Computed values

ThTcGaH2 [Cmcm], (011) surface; r2SCAN; vacuum work function 3.82 eV
MgZr3N [Pm-3m], (110) surface; r2SCAN; vacuum work function 3.40 eV